B2Co5Mn2Sn (space group P4/mbm)
functional: r²SCAN + SOC
m_orb(Sn) for M ∥ a: 0.001 μB

Cs3MnO3 (space group P-1)
functional: r²SCAN + SOC
local orbital moment on Mn with [−0.45 0.80 1] as the spin quantisation axis: -0.024 μB